| crystal | symmetry | method | result |
|---|---|---|---|
| Li₂Cu₂SeTe | P6̄m2 | OFR2 | cell volume 108.0 Å³; number of formula units Z 1; volume per atom 18.00 Å³ |
| D022-TiGa₃ | - | DFT (PBE) | volume of the unit cell (8 atoms) 128.0 Å³ |